At the r2SCAN level, cubic MoCoSi in #216 (remark: another spin order may be lower) shows a magnetic moment of 0.90 μB/formula unit.
According to TASK, tetragonal CrRh4NiGa2 in #123 has a magnetic moment of 4.93 μB/formula unit.